First-principles data

formula, symmetry, system, functional, result
SrMgPdGe2, I-4m2, -, PET-OMat-S (machine-learned potential), lowest Γ-point phonon frequency excluding acoustic modes (imaginary reported as negative) 85.59 1/cm
orthorhombic HfSbZr, "Pnma, no. 62", -, DFT-r2SCAN, mean Bader charge on hafnium atoms 0.67 e; mean Bader charge on zirconium atoms 1.11 e; mean Bader charge on antimony atoms -1.78 e
tetragonal Co8Ga2InTi2Zn3, "I4/mmm, no. 139", constrained to the Ti2Rh8Zn3InGa2 lattice, mBEEF, DOS within ~0.4 eV of EF 0.483 states/eV per atom
tetragonal AsIn2P, "P-4m2, no. 115", -, GLLB-SC, computed direct band gap 0.593 eV
triclinic F4O2Rh, "P-1, no. 2", -, r2SCAN+rVV10, elastic tensor component C24 0.4 GPa; elastic tensor component C25 -1.1 GPa; elastic tensor component C26 0.5 GPa; elastic tensor component C34 0.5 GPa; elastic tensor component C35 -2.2 GPa; elastic tensor component C36 -1.0 GPa
orthorhombic Cu4Ge4Yb3, "Immm, no. 71", -, DFT-r2SCAN, formation energy per atom -0.6 eV atom⁻¹
triclinic C12H17NO3, "P-1, no. 2", -, r2SCAN+rVV10, hull distance 190 meV/atom; cohesive energy of the solid 4.64 eV atom⁻¹; density ρ 1.29 g/cm3
Ge2TeSe, R3m, "As on Ge's site, site 3a at 0 0 0.17, in the growth that favours it most", r2SCAN+rVV10 with HSE06 band edges, formation energy E_f of the defect with charge +1 for a Fermi level at the top of the valence band 0.67 eV; formation energy E_f of the defect with charge 0 for a Fermi level at the top of the valence band 0.36 eV; formation energy E_f of the defect with charge -1 for a Fermi level at the top of the valence band 0.37 eV